Simulation summary

1. Tb(SeO3)F [P21/m]: r2SCAN meta-GGA energy separation between the two highest valence bands 0.00 eV
2. V3Ni2Ir3 [Immm]: r2SCAN meta-GGA calculated band-gap energy (incl. SOC) 0.00 eV
3. orthorhombic perovskite PrRuO3: r2SCAN meta-GGA a-axis electron effective mass 2.4 m_e, electron effective mass along [010] 2.5 m_e, me*[001] 3.3 m_e
4. Ti3InO [Imma]: r2SCAN meta-GGA Vzz(In) -6.48 ×10²¹ V/m², ηQ(In) 0.75, absolute value of the nuclear quadrupole coupling constant of indium 121 MHz, highest pure quadrupole resonance frequency of indium 19.2 MHz, Vzz(O) 0.70 ×10²¹ V/m², ηQ(O) 0.58